{"compound": "Cu3CsS2", "space_group": "P-3m1, trigonal", "method": "HSEsol", "unit cell volume (6 atoms) [Å³]": 162.7, "volume per atom [Å³]": 27.11}
{"compound": "SnNbSi4Ge6", "space_group": "C222, orthorhombic", "method": "GFN1-xTB (tight binding)", "unit cell volume [Å³]": 558.5, "number of formula units Z": 2}
{"compound": "Ga2Te5 (digallium pentatelluride)", "space_group": "Cmc2_1, orthorhombic", "method": "HSE06+D3(BJ)", "unit cell volume (Z = 4) [Å³]": 830.9, "volume per atom [Å³]": 29.67}
{"compound": "PdCo2", "space_group": "Pnma, orthorhombic", "method": "DFT (r2SCAN)", "conventional cell volume [Å³]": 147.5, "number of atoms in the cell": 12}
{"compound": "Hg4SeTe3", "space_group": "P-4m2, tetragonal", "method": "DFT (LDA)", "cell volume V [Å³]": 259.5, "number of formula units Z": 1}
{"compound": "CaAu5", "space_group": "P6/mmm", "method": "PET-OMat-S (machine-learned potential)", "conventional cell volume (6 atoms) [Å³]": 127.3, "volume per atom [Å³]": 21.22}
{"compound": "NaTlF2", "space_group": "R-3m, rhombohedral", "method": "DFT (PBEsol)", "cell volume V (hexagonal axes) [Å³]": 194.7, "number of formula units Z": 3}
{"compound": "Y2AsPO8", "space_group": "I-4m2, tetragonal", "method": "DFT (PBE)", "cell volume V (24 atoms) [Å³]": 309.0, "volume per atom [Å³]": 12.88}
{"compound": "B2 CuPd", "method": "DFT (PBEsol)", "cell volume V (2 atoms) [Å³]": 26.01, "volume per atom [Å³]": 13.00}
{"compound": "Cu2SiS3", "space_group": "Cmc2_1, orthorhombic", "method": "r2SCAN+rVV10", "unit cell volume [Å³]": 414.0, "number of formula units Z": 4, "volume per atom [Å³]": 17.25}
{"compound": "Cd2Ba", "space_group": "Imma, orthorhombic", "method": "r2SCAN+rVV10", "unit-cell volume [Å³]": 371.4, "number of formula units Z": 4}
{"compound": "RbBrCl2", "space_group": "R-3m, rhombohedral", "method": "vdW-DF-cx", "unit-cell volume (hexagonal axes) [Å³]": 364.5, "number of formula units Z": 3, "volume per atom [Å³]": 30.38}
{"compound": "TlLi2AsI6", "space_group": "R-3, rhombohedral", "method": "MACE-MPA-0 (machine-learned potential)", "cell volume (hexagonal axes, Z = 3) [Å³]": 1189}
{"compound": "ordered MgS0.8Se0.2", "space_group": "R3m, rhombohedral", "method": "DFT (PBEsol)", "volume of the unit cell (hexagonal axes, 30 atoms) [Å³]": 697.4}
{"compound": "SrMg2F6", "space_group": "P-31m", "method": "DFT (r2SCAN)", "conventional cell volume [Å³]": 122.6, "number of formula units Z": 1}
{"compound": "GaRbTe2", "space_group": "I4/mcm, tetragonal", "method": "hybrid DFT (HSE06)", "volume of the conventional unit cell [Å³]": 562.8, "number of formula units Z": 4}
{"compound": "RuIrW2", "space_group": "P4/mmm, tetragonal", "method": "MS-PBEl", "volume of the conventional unit cell [Å³]": 58.76, "number of atoms in the cell": 4}
{"compound": "rock-salt uranium nitride", "method": "HSE06+D3", "unit cell volume (Z = 4) [Å³]": 114.8, "volume per atom [Å³]": 14.35}
{"compound": "Cd6SSe4Te", "space_group": "C2, monoclinic", "method": "PET-MAD-S 1.6 (machine-learned potential)", "volume of the conventional unit cell [Å³]": 701.2, "number of atoms in the cell": 24}
{"compound": "SnCuGe2O6", "space_group": "R3, rhombohedral", "method": "r2SCAN+rVV10", "unit cell volume (hexagonal axes) [Å³]": 337.8, "number of atoms in the cell": 30}
{"compound": "InKAs", "space_group": "C2/m, monoclinic", "method": "DFT (r2SCAN)", "unit cell volume (Z = 4) [Å³]": 374.6}
{"compound": "Cs2Ta3I6Cl3", "space_group": "C2/m", "method": "rev-vdW-DF2", "cell volume [Å³]": 2043, "number of atoms in the cell": 56}
{"compound": "Al2In4P3As3", "space_group": "P3m1, trigonal", "method": "hybrid DFT (HSE06)", "volume of the conventional unit cell [Å³]": 302.1, "number of formula units Z": 1}
{"compound": "CdIn2O4 (cadmium indate)", "space_group": "P-42m, tetragonal", "method": "WC", "conventional cell volume [Å³]": 120.9, "number of formula units Z": 1, "volume per atom [Å³]": 17.28}
{"compound": "Sn2SeTe", "space_group": "P4/mmm", "method": "DFT (PBEsol)", "unit cell volume [Å³]": 115.3, "number of formula units Z": 1}
{"compound": "LiNbI2Br4", "space_group": "C2/m", "method": "HSEsol", "cell volume V [Å³]": 531.8, "number of formula units Z": 2}
{"compound": "GeSi7", "space_group": "Pm, monoclinic", "method": "DFT (PBEsol)", "unit-cell volume [Å³]": 163.3, "number of formula units Z": 1}
{"compound": "Nb4La12O27Se", "space_group": "P1, triclinic", "method": "DFT (r2SCAN)", "volume of the unit cell (Z = 1) [Å³]": 686.8}
{"compound": "BiPb3Ba4O12", "space_group": "P2/m, monoclinic", "method": "DFT (r2SCAN)", "cell volume V [Å³]": 319.4, "number of atoms in the cell": 20}
{"compound": "PtUP2", "space_group": "P4/nmm, tetragonal", "method": "DFT (PBEsol)", "cell volume V [Å³]": 131.4, "number of atoms in the cell": 8, "volume per atom [Å³]": 16.43}
{"compound": "AlRuMo2", "space_group": "Immm, orthorhombic", "method": "MS0", "unit cell volume (Z = 2) [Å³]": 115.8}
{"compound": "Ag3AsF6Cl2", "space_group": "C2/m, monoclinic", "method": "DFT (r2SCAN)", "cell volume V (Z = 2) [Å³]": 414.2}